Task: estimate the HSE result for MgFeCrO$_{4}$ [P4$_{1}$22].
Answer: calculated band gap E$_{g}$ 3.11 eV